First-principles data

1. NbV2Sn (Ama2): PET-MAD-S 1.6 (machine-learned potential) volume of the conventional unit cell 259.5 Å³, number of atoms in the cell 16, volume per atom 16.22 Å³
2. Cu2CoSnSe4 (copper cobalt tin selenide) (C2): TPSS volume of the conventional unit cell 368.7 Å³, number of formula units Z 2
3. GeNBr (P2_1): r2SCAN+rVV10 volume of the conventional unit cell (Z = 6) 407.2 Å³, volume per atom 22.62 Å³
4. NiV(BO3)2 (R-3): r2SCAN+U volume of the conventional unit cell (hexagonal axes, Z = 3) 263.1 Å³, volume per atom 8.770 Å³
5. Sr4SiGeO8 (F222): AM05 volume of the conventional unit cell 875.3 Å³, number of formula units Z 4, volume per atom 15.63 Å³
6. LaIrSn2 (Cmcm): r²SCAN volume of the conventional unit cell (Z = 4) 380.8 Å³
7. Li2ZnGeSe4 (I-42m): r²SCAN volume of the conventional unit cell (Z = 2) 367.7 Å³
8. Ca(HF2)2 (calcium hydrogen difluoride) (Fddd): r²SCAN volume of the conventional unit cell (Z = 8) 589.1 Å³
9. Hf4AsP3 (R-3m): r²SCAN volume of the conventional unit cell (hexagonal axes, 24 atoms) 439.0 Å³, volume per atom 18.29 Å³
10. Rb3Ti3O(PO4)3(P2O7) (Pca21): rev-vdW-DF2 volume of the conventional unit cell 1729 Å³, number of formula units Z 4
11. LaScIr (P4/nmm): HSE12 volume of the conventional unit cell 143.7 Å³, number of formula units Z 2
12. LaNiGeN (P4/nmm): r²SCAN volume of the conventional unit cell 128.1 Å³, number of formula units Z 2